At the MACE-MPA-0 (machine-learned potential) level, Al1 Ge2 Ni7 (space group I4/mmm, tetragonal) ((001)-plane biaxial strain: -0.75%) shows a volume of 13 Å^3/atom.
At the r2SCAN+rVV10 level, Ba2 Bi2 O1 Sr2 (space group I4/mmm, tetragonal) (remark: doubtful: the cell and its end members may not have kept one structure) shows a ΔH_mix relative to Ba4Bi2O (I4/mmm) and Sr4Bi2O (I4/mmm) of 88.41 meV/atom.
According to DFT-r2SCAN, Ba1 Ni1 Zn4 (space group Immm, orthorhombic) has a CIELAB lightness L* of 80, a CIELAB a* (+ red, − green) of 2, a CIELAB yellow-blue coordinate b* of 4 and a CIELAB chroma C* of 5.
According to DFT-HSE06, Mn1 Si1 Te4 Tl2 (space group I-42m, tetragonal) has a CBM effective mass of 0.39 m₀.
At the AM05 level, Cd3 Cu2 Li1 Mg2 (space group C222, orthorhombic) shows a density of electronic states g(E) within roughly 0.2 eV on either side of the Fermi level of 0.243 states/eV per atom.
At the DFT-r2SCAN level, a Vac_{La}^{0} center in B2 La3 N3 Ni2 (space group I4/mmm, tetragonal) (4e (0, 0, 0.37), La-rich environment) shows a ΔEf of 3.9 eV.
At the r2SCAN+rVV10 level, K3 Sc2 Te6 Ti1 (space group C2/m, monoclinic) shows a spacing between the uppermost valence band and the next one of like spin of 0.11 eV.
At the r2SCAN with HSE06 band edges level, a S_{Zn} center in S4 Y2 Zn1 (space group Pnma, orthorhombic) (Δμ at the growth limit of lowest defect ΔHf) shows a formation energy at the VBM for charge state +4 of 0.83 eV, a formation energy at the VBM for charge state +2 of 0.04 eV, a formation energy at the VBM for charge state +1 of 0.80 eV, a formation energy at the VBM for charge state 0 of 1.77 eV, a formation energy at the VBM for charge state -1 of 3.07 eV and a formation energy at the VBM for charge state -2 of 4.50 eV.